Computed values

At the PBEsol level, ordered Ti₂Se₀.₅S₀.₅ (#187) shows a volume of the conventional unit cell of 97.31 Å³ and a number of atoms in the cell of 6.
At the PBE+D3(BJ) level, InTe (C2/m) shows a volume of the conventional unit cell (Z = 4) of 244.3 Å³ and a volume per atom of 30.54 Å³.